{"formula": "ZnCr2TiO6", "sg": "R3, no. 146", "xc": "r2SCAN+U", "effective density of states in the valence band at 300 K [cm^-3]": 3.5e+20, "valence-band separation Ev1 − Ev2 within the VBM spin channel [eV]": 0.00, "energy separation between the spin-up and spin-down valence-band maxima [eV]": 1.07}
{"formula": "SrIn2SnO6", "sg": "R-3, no. 148", "case": "600 K", "xc": "r²SCAN", "third-order anharmonic force in classically sampled thermal configurations as a percent of the harmonic force": 23, "four-phonon share of heat-carrying phonon scattering in per cent": 8, "off-diagonal contribution to lattice thermal conductivity in percent": 8}
{"formula": "Cu8GaGe2", "sg": "Immm, no. 71", "xc": "r²SCAN", "Ge 4s PDOS per atom integrated over occupied states": 1.6, "mean energy of the filled germanium 4s states measured from the Fermi level [eV]": -9.44, "Ge 4p PDOS per atom integrated over occupied states": 3.5, "mean energy of the filled germanium 4p states measured from the Fermi level [eV]": -4.16}
{"formula": "Fe2PtPd", "sg": "P4/mmm, no. 123", "case": "under biaxial strain of +2.4% in the (001) plane, other dimensions fixed", "xc": "HSE", "minimum optical phonon frequency ω_min at the Γ point (imaginary modes negative) [cm-1]": 109.0}
{"formula": "MoC (molybdenum monocarbide)", "sg": "Cmcm, no. 63", "xc": "HISS", "density of states within about 0.2 eV of the Fermi energy [states/eV per atom]": 0.365, "Fermi-surface average of vF [10⁵ m/s]": 7.745}
{"formula": "WFePt2", "sg": "P4/mmm, no. 123", "xc": "PBEsol+DMFT", "largest persistent d-electron local moment in the paramagnet [μB]": 2.598, "instantaneous d-shell moment (maximum over sites) [μB]": 2.800}
{"formula": "TlAlAs2S5", "sg": "P1, no. 1", "xc": "r²SCAN", "shear elastic modulus [GPa]": 7, "Young's modulus E [GPa]": 19}
{"formula": "Na3CoO3", "sg": "P-1", "xc": "r2SCAN+U", "remark": "without LO-TO splitting", "highest optical phonon frequency at Γ [cm-1]": 672}
{"formula": "ZB gallium monoarsenide", "case": "indium on the gallium site complexed with beryllium on the gallium site", "xc": "r²SCAN", "binding energy for (Be_Ga-In_Ga)^{1-} from Be_Ga^{1-} + In_Ga^{0} (positive means attraction) [eV]": 0.03}
{"formula": "cubic yttrium sesquioxide", "sg": "Ia-3, no. 206", "case": "nitrogen on the oxygen site complexed with germanium on the yttrium site", "xc": "PBE0", "remark": "some electrons of Ge_Y–N_O(-3) may be the host's own", "(2−/3−) thermodynamic transition level above the valence band edge [eV]": 5.88}
{"formula": "Rh5Ir2Pt", "sg": "I4/mmm, no. 139", "xc": "r²SCAN", "density of states at the Fermi energy [per eV per atom]": 1.11}
{"formula": "Cs2PdClBr3", "sg": "Amm2, no. 38", "xc": "SevenNet-0 (machine-learned potential)", "minimum optical phonon frequency ω_min at the Γ point (imaginary modes negative) [cm-1]": 37.35}
{"formula": "SrC4O4 (strontium squarate)", "sg": "I41/amd, no. 141", "xc": "MACE-MPA-0 (machine-learned potential)", "formation enthalpy [eV per atom]": -1.33}
{"formula": "NbVO5", "sg": "Pnma", "xc": "HSE", "calculated band gap [eV]": 3.27}
{"formula": "RhZn13", "sg": "C2/m, no. 12", "xc": "r²SCAN", "CIELAB lightness": 86, "a* (CIELAB colour)": 0.00, "CIELAB b*": -1, "chroma (C*ab)": 1}
{"formula": "ScMgBi2", "sg": "P-3m1, no. 164", "xc": "r2SCAN+rVV10", "formation enthalpy [eV per atom]": -0.49}
{"formula": "Tl2HI2", "sg": "C2/m, no. 12", "xc": "r2SCAN shifted to the HSE06 gap + spin-orbit coupling", "long-wavelength refractive index": 2.48, "high-frequency dielectric constant": 6.14, "optical constant n at 589 nm": 2.81, "double refraction at long wavelengths": 0.145, "optical anisotropy Δn (589 nm)": 0.206, "direct absorption edge (α = 1 μm⁻¹) [eV]": 2.28}
{"formula": "Pd6Pt2Al", "sg": "P42/mnm, no. 136", "xc": "r²SCAN", "imaginary dielectric function ε2 (interband only) at 3 eV": 11, "imaginary dielectric function ε2 (interband only) at 5 eV": 5.2}
{"formula": "Pd2S3", "sg": "Pmmn, no. 59", "xc": "r2SCAN+rVV10", "CB effective mass mn* within the layers [m_0]": 1.4, "m*_DOS (electrons) [m_0]": 2.0, "conduction band effective density of states Nc at 300 K [cm^-3]": 7e+19, "splitting between the lowest and second-lowest conduction bands [eV]": 0.00, "mh* [m_0]": 0.42, "in-plane effective mass of holes [m_0]": 0.29}
{"formula": "GdFe4Al8", "sg": "I4/mmm", "case": "(100) surface, ending in Al over Al and 4 Fe", "xc": "r²SCAN", "vacuum work function [eV]": 4.34}
{"formula": "CuRhF5", "sg": "C2/c, no. 15", "xc": "r2SCAN+rVV10", "layer thickness between outermost atomic planes [Å]": 2.88, "interlayer spacing in the crystal [Å]": 4.47, "shortest interlayer contact [Å]": 2.69}
{"formula": "Er2Ru2O7 (erbium ruthenate)", "sg": "Fd-3m, no. 227", "xc": "HSE", "remark": "4f levels left out", "calculated band gap [eV]": 1.56}
{"formula": "ScCoPtGa", "sg": "F-43m, no. 216", "xc": "r²SCAN", "logarithmic volume derivative of the magnetic moment": 0.83, "bulk modulus [GPa]": 150}
{"formula": "Ge2Sn4Se5Te", "sg": "P3m1", "case": "-0.5% biaxial strain in the (11-20) plane", "xc": "r²SCAN", "volume per atom [A^3/atom]": 27.1}